Calculated properties

Crystal; Space group; Theory; Remark; Result
MgCdTe2; P3m1; r²SCAN + SOC; -; undoped conductivity over relaxation time (900 K) 0.00015 ×10¹⁸ per Ω m s
K2YO6Cl; Fm-3m; r²SCAN; doubtful; hole mass (harmonic mean over directions) 1.954 m_e
C6H4ClCu2N5; Cc; r²SCAN+rVV10; -; "energy above hull 270 meV/atom; cohesive energy 4.93 eV/atom; density 2.67 g/cm³"
La2Ni4As3P; P-4m2; r²SCAN; -; "shear modulus 61.5 GPa; Young's modulus 159 GPa; Poisson ratio 0.29; density 7.66 g/cm³; hydrostatic bulk modulus 126 GPa; universal anisotropy index 0.10"